We ran DFT (r2SCAN) on LiNbO3-type magnesium metastannate and found that its ratio of bulk to shear moduli (K/G) is 1.77, its longitudinal acoustic velocity is 7.34 km s⁻¹, its v_t is 4.16 km s⁻¹, its mean sound velocity v_m is 4.63 km s⁻¹, its Debye temperature is 618 K and its minimum lattice thermal conductivity κ_min is 1.7 W/m·K.
We ran DFT (r2SCAN) on YPd7Si2 in I4/mmm (remark: metallic, and in good metals electrons carry most of the heat) and found that its ratio of bulk to shear moduli (K/G) is 3.06, its longitudinal acoustic velocity is 4.97 km s⁻¹, its v_t is 2.37 km s⁻¹, its mean sound velocity v_m is 2.66 km s⁻¹, its Debye temperature is 315 K and its minimum lattice thermal conductivity κ_min is 0.85 W/m·K.
When CuC10O2N2H8S2 in P-1 is calculated with r²SCAN+rVV10, the ratio of bulk to shear moduli (K/G) is 2.25, the longitudinal acoustic velocity is 3.37 km s⁻¹, the v_t is 1.78 km s⁻¹, the mean sound velocity v_m is 1.99 km s⁻¹, the Debye temperature is 270 K and the minimum lattice thermal conductivity κ_min is 0.80 W/m·K.
We ran DFT (r2SCAN) on BaTiF6 in Fm-3m and found that its ratio of bulk to shear moduli (K/G) is 2.98, its longitudinal acoustic velocity is 4.80 km s⁻¹, its v_t is 2.31 km s⁻¹, its mean sound velocity v_m is 2.60 km s⁻¹, its Debye temperature is 275 K and its minimum lattice thermal conductivity κ_min is 0.66 W/m·K.
When CoZn5 in Cmmm is calculated with DFT (r2SCAN) (remark: metallic, and in good metals electrons carry most of the heat), the ratio of bulk to shear moduli (K/G) is 2.71, the longitudinal acoustic velocity is 4.52 km s⁻¹, the v_t is 2.25 km s⁻¹, the mean sound velocity v_m is 2.52 km s⁻¹, the Debye temperature is 318 K and the minimum lattice thermal conductivity κ_min is 0.90 W/m·K.
When Zr3Ni2PtAl3 in P-62m is calculated with DFT (r2SCAN) (remark: metallic, and in good metals electrons carry most of the heat), the ratio of bulk to shear moduli (K/G) is 2.76, the longitudinal acoustic velocity is 5.49 km s⁻¹, the v_t is 2.71 km s⁻¹, the mean sound velocity v_m is 3.05 km s⁻¹, the Debye temperature is 356 K and the minimum lattice thermal conductivity κ_min is 0.94 W/m·K.
When GdCBr in C2/m is calculated with r²SCAN+rVV10 (remark: metallic, and in good metals electrons carry most of the heat), the ratio of bulk to shear moduli (K/G) is 1.96, the longitudinal acoustic velocity is 2.99 km s⁻¹, the v_t is 1.65 km s⁻¹, the mean sound velocity v_m is 1.84 km s⁻¹, the Debye temperature is 195 K and the minimum lattice thermal conductivity κ_min is 0.44 W/m·K.
When ScNi7 in Fm-3m is calculated with DFT (r2SCAN) (remark: metallic, and in good metals electrons carry most of the heat), the ratio of bulk to shear moduli (K/G) is 2.27, the longitudinal acoustic velocity is 5.87 km s⁻¹, the v_t is 3.09 km s⁻¹, the mean sound velocity v_m is 3.46 km s⁻¹, the Debye temperature is 457 K and the minimum lattice thermal conductivity κ_min is 1.3 W/m·K.
We ran DFT (r2SCAN) on SrLaCu2Si2 in P-3m1 (remark: metallic, and in good metals electrons carry most of the heat) and found that its ratio of bulk to shear moduli (K/G) is 1.71, its longitudinal acoustic velocity is 5.01 km s⁻¹, its v_t is 2.87 km s⁻¹, its mean sound velocity v_m is 3.19 km s⁻¹, its Debye temperature is 338 K and its minimum lattice thermal conductivity κ_min is 0.76 W/m·K.
We ran r²SCAN+rVV10 on C12H12F4O8Zn in P-1 and found that its ratio of bulk to shear moduli (K/G) is 1.78, its longitudinal acoustic velocity is 3.89 km s⁻¹, its v_t is 2.21 km s⁻¹, its mean sound velocity v_m is 2.45 km s⁻¹, its Debye temperature is 344 K and its minimum lattice thermal conductivity κ_min is 1.0 W/m·K.
We ran DFT (r2SCAN) on SrRh2GaGe in P4/nmm (remark: metallic, and in good metals electrons carry most of the heat) and found that its ratio of bulk to shear moduli (K/G) is 2.61, its longitudinal acoustic velocity is 4.74 km s⁻¹, its v_t is 2.39 km s⁻¹, its mean sound velocity v_m is 2.68 km s⁻¹, its Debye temperature is 300 K and its minimum lattice thermal conductivity κ_min is 0.75 W/m·K.
We ran DFT (r2SCAN) on Ca2CoPdN in P4/mmm (remark: metallic, and in good metals electrons carry most of the heat) and found that its ratio of bulk to shear moduli (K/G) is 1.86, its longitudinal acoustic velocity is 5.41 km s⁻¹, its v_t is 3.03 km s⁻¹, its mean sound velocity v_m is 3.37 km s⁻¹, its Debye temperature is 385 K and its minimum lattice thermal conductivity κ_min is 0.94 W/m·K.